Reported measurements

Q: What cell volume V has been measured for K2MnF4 (K2NiF4 type, I4/mmm, Z = 2)?
A: 231.2 Å³.